Formula & Symmetry & System & Method & Remark & Result \\
\hline
ZrSe & Cmcm & - & DFT-PBEsol & - & density of states within about 0.4 eV of the Fermi level 0.373 states/eV per atom \\
trigonal In2Ni9Sb & P-3m1, trigonal & - & DFT (LDA) & - & density of states within about 0.4 eV of the Fermi level 1.097 states/eV per atom; largest spin moment on one atom 0.000 μB \\
SnPt2S2Te3Se & Cm & - & DFT (LDA) & - & density of states within about 0.4 eV of the Fermi level 0.240 states/eV per atom \\
tetragonal AlZr4 & I4/m, tetragonal & - & r2SCAN+SOC & - & density of states within about 0.4 eV of the Fermi level 1.090 states/eV per atom \\
hexagonal Al3Mg2Ni & P63/mmc, hexagonal & - & r2SCAN+rVV10 & - & density of states within about 0.4 eV of the Fermi level 0.292 states/eV per atom \\
trigonal FeHf6Te2 & P31m, trigonal & Te-site P (P_Te), 1 in 6 & DFT (LDA) & - & density of states within about 0.4 eV of the Fermi level 0.718 states/eV per atom \\
orthorhombic NbO8Ti2V & Cmm2, orthorhombic & - & optB88-vdW & - & density of states within about 0.4 eV of the Fermi level 0.362 states/eV per atom; spin polarisation near the Fermi level 83.49 %; largest spin moment on one atom 1.536 μB \\
trigonal C2MoTa2V & P3m1, trigonal & vanadium-site Zr (Zr_V), 1 in 4 & N12 & doubtful: the average over energy may be far from the value at the Fermi level itself, and can even change the other way & density of states within about 0.4 eV of the Fermi level 0.445 states/eV per atom \\
rhombohedral CGaTi2 & R3m, rhombohedral & Ga-site Al (Al_Ga), 25% Al & DFT-PBEsol & - & density of states within about 0.4 eV of the Fermi level 0.418 states/eV per atom \\
tetragonal LiNi2P2 & I4/mmm, tetragonal & neutral Ni vacancy (V_Ni), 25-atom cell & DFT (LDA) & - & density of states within about 0.4 eV of the Fermi level 0.512 states/eV per atom \\
cubic MgPtRhSc & F-43m, cubic & - & hybrid DFT (HSE06) & doubtful & density of states within about 0.4 eV of the Fermi level 0.313 states/eV per atom \\
trigonal Al3Cu5Pt4 & P3m1, trigonal & on the lattice of Ag4Cu5Al3 & DFT-PBEsol & - & density of states within about 0.4 eV of the Fermi level 0.349 states/eV per atom \\